DFT results

formula & space group & method & result \\
\hline
orthorhombic yttrium orthoaluminate & - & r2SCAN & unit cell volume (20 atoms) 203.6 Å³; volume per atom 10.18 Å³ \\
PdAl$_2$S$_4$ & P2$_1$/c & r2SCAN+rVV10 & conventional cell volume 292.6 Å³; number of formula units Z 2 \\
NaNb2Se4 & P-3m1 & r2SCAN & unit cell volume (Z = 1) 152.1 Å³ \\
Hf$_2$Zr$_2$C & P$\bar{3}$m1 & SevenNet-l3i5 (machine-learned potential) & conventional cell volume (5 atoms) 97.74 Å³ \\
RbIO$_2$F$_2$ (rubidium difluoroiodate) & Pca2$_1$ & HSE06 & cell volume 475.1 Å³; number of atoms in the cell 24; volume per atom 19.79 Å³ \\
MgZn$_4$CdO$_6$ & C2 & PBEsol & unit cell volume 299.8 Å³; number of formula units Z 2 \\
La$_7$Ni$_{16}$ & I$\bar{4}$2m & r2SCAN & unit cell volume 759.5 Å³; number of atoms in the cell 46 \\
SnSi$_3$Ge$_4$ & Amm2 & PBE & unit-cell volume 382.1 Å³; number of formula units Z 2; volume per atom 23.88 Å³ \\
LiBiGe2O6 & P4/mmm & PET-OMAD-S (machine-learned potential) & conventional cell volume (Z = 1) 105.8 Å³; volume per atom 10.58 Å³ \\
InGaS2 & P3m1 & rVV10 & volume of the conventional unit cell 197.9 Å³; number of atoms in the cell 8 \\
CuGaSi$_2$As$_4$ & I$\bar{4}$ & r2SCAN & cell volume (16 atoms) 336.6 Å³ \\
Y$_2$TaNbO$_8$ & P2 & PBEsol & conventional cell volume 144.7 Å³; number of formula units Z 1 \\
Pd6Ga6AlCd2 & R-3 & MACE-MPA-0 (machine-learned potential) & cell volume V (hexagonal axes) 796.9 Å³; number of formula units Z 3; volume per atom 17.71 Å³ \\
Cs$_2$VF$_6$ & P6$_3$mc & r2SCAN+rVV10 & volume of the conventional unit cell 330.1 Å³; number of atoms in the cell 18; volume per atom 18.34 Å³ \\
HfTiS$_2$Se$_2$ & P3m1 & rVV10 & unit cell volume 276.0 Å³; number of formula units Z 2; volume per atom 23.00 Å³ \\
HfTa$_2$N & P4/nmm & PET-OMat-S (machine-learned potential) & volume of the conventional unit cell (8 atoms) 121.7 Å³ \\
NaAgTiF$_6$ & P312 & HSE06 & cell volume (9 atoms) 137.8 Å³; volume per atom 15.31 Å³ \\
Au$_2$HgSiSe$_4$ & I$\bar{4}$2m & PET-OMat-S (machine-learned potential) & cell volume (16 atoms) 422.3 Å³ \\
Ba2SeH2 & I4/mmm & r2SCAN & conventional cell volume (Z = 2) 242.9 Å³; volume per atom 24.29 Å³ \\
SbNbO$_4$ & Cmmm & LDA & unit-cell volume 155.7 Å³; number of atoms in the cell 12 \\
KGeI$_3$ (potassium germanium iodide) & Pm$\bar{3}$m & PET-OMat-S (machine-learned potential) & unit cell volume 211.3 Å³; number of atoms in the cell 5 \\
Ge$_2$ScSbSe$_5$ & R3m & r2SCAN+rVV10 & cell volume V (hexagonal axes) 674.4 Å³; number of atoms in the cell 27 \\
KTbTe$_4$ & P4/nbm & PBEsol & volume of the conventional unit cell 396.1 Å³; number of atoms in the cell 12; volume per atom 33.01 Å³ \\
K2Na2SiO4 & C2/m & PBEsol & cell volume V 244.2 Å³; number of atoms in the cell 18 \\